AsFePb [Pmma, no. 51] by r²SCAN => volume of the conventional unit cell 262.0 Å³, number of formula units Z 4, volume per atom 21.83 Å³
La7AsCl12 [R-3] by r2SCAN+rVV10 => volume of the conventional unit cell (hexagonal axes) 1874 Å³, number of formula units Z 3
MnAlSi [I4/mmm] by PET-OMat-S (machine-learned potential) => volume of the conventional unit cell 164.0 Å³, number of formula units Z 4, volume per atom 13.67 Å³
Zn2SiO4 [Fd-3m] by r²SCAN => volume of the conventional unit cell 539.9 Å³, number of formula units Z 8